Computed values

| Crystal | Space group | Method | Result |
|---|---|---|---|
| O₇Sr₂Ta₂ | Cmcm | DFT-r2SCAN | cell volume V (44 atoms) 616.4 Å³ |
| Li3CuO2F2 | C2/m | r2SCAN+rVV10 | volume of the conventional unit cell 136.2 Å³; number of formula units Z 2; volume per atom 8.510 Å³ |
| As₄Ga₃In₄N₃ | R3m | DFT-r2SCAN | unit cell volume (hexagonal axes) 851.7 Å³; number of atoms in the cell 42; volume per atom 20.28 Å³ |
| HfNNb | P4/nmm | DFT-r2SCAN | conventional cell volume 84.30 Å³; number of formula units Z 2 |
| Cu₈InNi₄Sn₃ | I4mm | DFT-r2SCAN | unit cell volume (32 atoms) 430.5 Å³; volume per atom 13.45 Å³ |
| GePdPt | P4/nmm | PET-OMat-S (machine-learned potential) | volume of the unit cell (6 atoms) 97.67 Å³; volume per atom 16.28 Å³ |
| B2 BrCs | - | DFT-PBE | conventional cell volume 84.30 Å³; number of atoms in the cell 2; volume per atom 42.15 Å³ |
| CuGa₂RhS₅ | P2₁/m | r2SCAN+rVV10 | cell volume V (Z = 2) 339.8 Å³; volume per atom 18.88 Å³ |